DFT results

Q: What does r2SCAN give for PdPt4Zn [P-1]?
A: The ρ × λ (worst axis) is 13.4 ×10⁻¹⁶ Ω m².

Task: estimate the PBEsol result for AlNiPdTi [F$\bar{4}$3m].
Answer: K$_0$ 176 GPa